{"compound": "chalcopyrite zinc germanium diphosphide", "space_group": "I-42d", "method": "AMSET without the carriers' screening of phonons (r²SCAN's bands fitted to HSE06's, with spin-orbit coupling)", "mobility of electrons at 600 K by AMSET [cm²/(V s)]": 167, "peak power factor with electrons at 600 K by AMSET [μW/(cm K²)]": 74.8, "Seebeck coefficient with 10¹⁹ electrons per cm³ at 600 K by AMSET [μV/K]": -404, "peak figure of merit with electrons at 600 K for an assumed lattice": 1.57, "mobility of electrons at 600 K by AMSET along the second-best axis [cm²/(V s)]": 137, "rate at which polar phonons scatter electrons in the pure crystal at 600 K [per ps]": 23.2}